{"formula": "Zn24TaV15O64", "sg": "Cm", "xc": "DFT (r2SCAN)", "unit cell volume (Z = 2) [Å³]": 2317, "volume per atom [Å³]": 11.14}
{"formula": "Cu3Al", "sg": "Pmmn", "xc": "DFT (r2SCAN)", "unit cell volume [Å³]": 96.32, "number of atoms in the cell": 8}
{"formula": "V7Ag", "sg": "Im-3m", "xc": "hybrid DFT (HSE06)", "unit-cell volume (16 atoms) [Å³]": 215.1}
{"formula": "lithium indium telluride", "sg": "I4_1/amd", "xc": "r2SCAN+rVV10", "cell volume V [Å³]": 435.5, "number of formula units Z": 4}
{"formula": "β-tin nitride", "xc": "DFT (PBE)", "unit cell volume (Z = 2) [Å³]": 243.8}
{"formula": "MnTi2GeO6", "sg": "P-31m", "xc": "r2SCAN+U", "cell volume [Å³]": 125.0, "number of atoms in the cell": 10, "volume per atom [Å³]": 12.50}
{"formula": "CaLa2Fe3Ru3Si6", "sg": "I-4m2", "xc": "DFT (r2SCAN)", "conventional cell volume [Å³]": 511.5, "number of atoms in the cell": 30}
{"formula": "LiGdGe2O6", "sg": "C2/c", "xc": "PBE+U", "unit-cell volume [Å³]": 548.8, "number of formula units Z": 4, "volume per atom [Å³]": 13.72}